DFT results

## amorphous C52H48 at 1.716 g/cm³
r²SCAN+rVV10 results
remark: a learned potential made the glass; this method failed its lab check; its conductivities tend to be low
Allen-Feldman thermal conductivity at 300 K: 0.886 W/(m K)
thermal diffusivity at 300 K: 0.477 mm²/s

## glassy Ta2O5–PbO–ZrO2 (37 mol% Ta2O5, 34.2 mol% PbO, 28.8 mol% ZrO2)
r²SCAN+rVV10 results
remark: a learned potential made the glass; this method failed its lab check; its conductivities tend to be low
Allen-Feldman thermal conductivity at 300 K: 0.601 W/(m K)
thermal diffusivity at 300 K: 0.279 mm²/s

## glassy Hf0.92Si0.08O1.56N0.3
r²SCAN+rVV10 results
remark: a learned potential made the glass; this method failed its lab check; its conductivities tend to be low
Allen-Feldman thermal conductivity at 300 K: 0.815 W/(m K)
thermal diffusivity at 300 K: 0.326 mm²/s

## amorphous As11Se89
r²SCAN+rVV10 results
remark: a learned potential made the glass; this method failed its lab check; its conductivities tend to be low
Allen-Feldman thermal conductivity at 300 K: 0.137 W/(m K)
thermal diffusivity at 300 K: 0.107 mm²/s